CAM-B3LYP gives hexagonal CaMgSbH (P-6m2) a calculated VBM–CBM gap of 4.2 eV.
r2SCAN meta-GGA gives orthorhombic NiPdGe2 (Pmc2_1) a number of electrons in occupied 4p states per Ge atom of 2.7 and an occupied Ge 4p band centre relative to E_F of -4.06 eV.
r2SCAN meta-GGA predicts that AgCuCdSnTe4 (I-4) has a softest optical mode frequency at q = 0 (negative if unstable) of 34.24 1/cm.
r2SCAN meta-GGA gives rhombohedral BaPt2In (R-3m) an absorptive part of the interband relative permittivity at 0.5 eV of 53, an absorptive part of the interband relative permittivity at 0.75 eV of 33, an absorptive part of the interband relative permittivity at 1 eV of 26, an absorptive part of the interband relative permittivity at 1.25 eV of 15, an absorptive part of the interband relative permittivity at 1.5 eV of 12 and an absorptive part of the interband relative permittivity at 2 eV of 9.0.
DFT (PBEsol) gives orthorhombic NiSn (Cmcm) a softest optical mode frequency at q = 0 (negative if unstable) of 104.3 1/cm.
r²SCAN+U predicts that orthorhombic SrV3O7 (Pmmn) has a single-crystal elastic constant C44 of 43.3 GPa, a single-crystal elastic constant C55 of 1.9 GPa and a single-crystal elastic constant C66 of 32.4 GPa.
r2SCAN meta-GGA predicts that LaGa2Al (C2/m) has a magnitude of the Al quadrupole coupling constant of 3.05 MHz and an Al NQR frequency ν_NQR (highest line) of 0.915 MHz.
DFT-LDA predicts that AgRu7 (P4/mmm) (on the lattice of AgCu7) has an average DOS within approximately ±0.2 eV of the Fermi level of 0.840 states/eV per atom.
r2SCAN meta-GGA gives AgSnSe2 (R-3m) a real part of the dielectric function at 633 nm of 11 and an Im(ε) at 633 nm of 20.
LDA (VWN) gives EuPt4Ag (F-43m) (remark: not the ground state) a magnetic moment per atom of 1.1 μB/atom.
r²SCAN+rVV10 predicts that orthorhombic TaNbRu (Fmmm) has a mean atomic volume of 17 A^3/atom.
r²SCAN+rVV10 gives orthorhombic Hf3GaN (Cmcm) a density of 12.71 g/cm^3, an energy relative to competing phases of -47 meV/atom, an atomization energy per atom of 6.75 eV per atom and a density of states at the Fermi level of 0.47 per eV per atom.
r²SCAN with HSE06 band edges gives a silicon antisite on the phosphorus site in triclinic SrSi7P10 (P1) (site 1a at 0.92 0.64 0.16) an E(1+/1-) - E_VBM of 0.98 eV and an E_CBM - E(1+/1-) of 0.38 eV.
r2SCAN meta-GGA gives orthorhombic ScZr5Ni3 (Fmmm) a magnetic moment per atom of 0.0 μB/atom.
r²SCAN+rVV10 gives the rock-salt HoN(100)/cubic BaSnO3(110) interface a work of separation per unit area of 1.35 J/m², a shortest interatomic distance across the interface of 2.13 angstrom and an interface dipole Δ of -0.888 eV.
HSE06 with spin–orbit coupling predicts that CB electrons in cotunnite-type barium hydride has a Seebeck coefficient at 900 K and a carrier concentration of 1e+18 cm⁻³ of -701 μV K⁻¹, a Seebeck coefficient at 900 K and a carrier concentration of 1e+19 cm⁻³ of -502 μV K⁻¹, a Seebeck coefficient at 900 K and a carrier concentration of 1e+20 cm⁻³ of -307 μV K⁻¹ and a Seebeck coefficient at 900 K and a carrier concentration of 1e+21 cm⁻³ of -133 μV K⁻¹.
r2SCAN meta-GGA gives hexagonal HfZrNi4Al2 (P-6m2) a colour parameter L* of 72, an a* coordinate in CIELAB color space of 0.00, a CIELAB b* of -5 and a chroma C* of 5.
PET-OMat-S (machine-learned potential) gives tetragonal AgCu3Zn4 (P4/mmm) (-1.5% uniaxial strain along [001]) a mean atomic volume of 14 A^3/atom.
r2SCAN meta-GGA predicts that trigonal KSnIO6 (P312) has a number of electrons in occupied 3p states per K atom of 6.0, an occupied K 3p band center relative to the valence band maximum of -10.15 eV, a number of electrons in occupied 5s states per Sn atom of 0.7, an occupied Sn 5s band center relative to the valence band maximum of -6.12 eV, a number of electrons in occupied 5p states per Sn atom of 0.9 and an occupied Sn 5p band center relative to the valence band maximum of -3.60 eV.
r2SCAN meta-GGA gives triclinic InTaF6 (P1) a DOS effective mass m_d* of the conduction band of 11 m₀, an effective conduction band density of states (300 K) of 8.9e+20 per cm³, an energy of the next conduction band above the lowest one of 0.00 eV, an effective hole mass of 1.8 m₀, a hole DOS mass m_dh of 1.7 m₀ and a hole effective density of states (Nv) at room temperature of 5.4e+19 per cm³.
r2SCAN meta-GGA gives the neutral antimony vacancy in hexagonal Sc5Sb3S (P6_3/mcm) (Sb-rich) a ΔE_f of 3.6 eV.
r²SCAN+U gives rhombohedral Mg2NbMoO6 (R3) a DOS effective mass m_d* of the conduction band of 20 m₀, an effective conduction band density of states (300 K) of 2.2e+21 per cm³, an energy separation to the next conduction band of the same spin of 0.02 eV, an effective hole mass of 16 m₀, a hole DOS mass m_dh of 22 m₀ and a hole effective density of states (Nv) at room temperature of 2.6e+21 per cm³.
r2SCAN meta-GGA predicts that tetragonal Ni2RuInC (P4/mmm) has a number of electrons in occupied 3d states per Ni atom of 8.8, an occupied Ni 3d band centre relative to E_F of -2.19 eV, a number of electrons in occupied 4d states per Ru atom of 7.2, an occupied Ru 4d band centre relative to E_F of -3.07 eV, a number of electrons in occupied 5s states per In atom of 1.1 and an occupied In 5s band centre relative to E_F of -7.23 eV.
r²SCAN+rVV10 gives orthorhombic barium bromide (Pnma) a DOS effective mass m_d* of the conduction band of 0.65 m₀, an effective conduction band density of states (300 K) of 1.3e+19 per cm³, an energy of the next conduction band above the lowest one of 0.46 eV, an effective hole mass of 2.0 m₀, a hole DOS mass m_dh of 5.0 m₀ and a hole effective density of states (Nv) at room temperature of 2.8e+20 per cm³.